First-principles data

| formula | functional | shortest distance across the interface [Å] | interface dipole barrier [eV] |
|---|---|---|---|
| Fe(110) deposited on KNdTe<sub>2</sub>(0001) | r²SCAN+rVV10 | 3.39 | 2.67 |
| AuSn(10-10) deposited on InGaN<sub>2</sub>(010) [wurtzite (10-10)] | r²SCAN+rVV10 | 2.15 | 0.09 |
| NiSi<sub>3</sub>P<sub>4</sub>(100) deposited on TiS<sub>3</sub>(001) | r²SCAN+rVV10 | 3.06 | 0.12 |
| Fm-3m CoSi2(110) on Pca21 ZrO2(110) | r²SCAN+rVV10 | 1.71 | 2.02 |